Computed values

Fe4IrGa (space group P4/mmm) / r2SCAN meta-GGA / n(Ga 4p) per atom summed over filled states 2.7 / DOS-weighted average of E − EF over occupied Ga 4p states -4.20 eV